Simulation summary

GW (G₀W₀@r2SCAN) predicts that calcite-type NiCO3 has a calculated least direct gap of 5.42 eV, a calculated band gap with spin-orbit coupling of 5.39 eV, a quasiparticle weight at valence top of 0.71 and a quasiparticle weight at conduction bottom of 0.69. HSE06 gives Bi2IrO6 (Pc) a calculated least direct gap of 0.91 eV. r2SCAN+rVV10 gives RuIrTaSe6 (C2/m) a calculated least direct gap of 0.29 eV. HSE06 predicts that monoclinic CsRb2KCl4 (P2/m, no. 10) has a calculated least direct gap of 6.25 eV and a calculated band gap with spin-orbit coupling of 6.20 eV.